tetragonal Nb8Ru (I4/mmm); PET-OMat-S (machine-learned potential); cell volume (18 atoms): 319.5 Å³; volume per atom: 17.75 Å³
trigonal lithium strontium vanadate (P31c); r²SCAN; unit cell volume: 572.5 Å³; number of atoms in the cell: 42
NaLiGa2Te4 (I-4); PBEsol; unit cell volume: 506.3 Å³; number of atoms in the cell: 16
trigonal TiTa3Co7Cu (P3m1); PBEsol; conventional cell volume: 146.5 Å³; number of formula units Z: 1
delafossite copper aluminum oxide (R-3m); HSEsol; conventional cell volume (hexagonal axes, 12 atoms): 116.8 Å³
rhombohedral Sn2CSi2 (R3m); PBEsol; conventional cell volume (hexagonal axes, 30 atoms): 632.8 Å³
tetragonal BaAuSi3 (I4mm); AM05; cell volume (Z = 2): 201.1 Å³
monoclinic CoAl2Ni (Cm); SevenNet-l3i5 (machine-learned potential); cell volume V: 97.28 Å³; number of formula units Z: 2
hexagonal zinc diselenide (P6_3/mmc); PBE+D3(BJ); volume of the unit cell (Z = 2): 120.9 Å³
orthorhombic In3Al2P3Sb2 (Imm2); r²SCAN; volume of the conventional unit cell: 538.4 Å³; number of atoms in the cell: 20; volume per atom: 26.92 Å³
tetragonal Sc4Ag3Au (P4/mmm); r²SCAN; unit cell volume: 158.2 Å³; number of formula units Z: 1; volume per atom: 19.78 Å³
rhombohedral PtTa11N12 (R32); r²SCAN; volume of the unit cell (hexagonal axes): 781.9 Å³; number of atoms in the cell: 72
monoclinic BaMnSe2 (P2_1/c); r2SCAN+rVV10; unit cell volume (Z = 4): 494.7 Å³
trigonal Ga5Al3N3Sb4As (P3m1); LDA; unit cell volume (16 atoms): 321.9 Å³
hexagonal LaRu3Ga2 (P6/mmm); r²SCAN; unit cell volume (Z = 1): 105.8 Å³
tetragonal Y4Pd15Bi (P4/mmm); r²SCAN; unit-cell volume (Z = 1): 343.2 Å³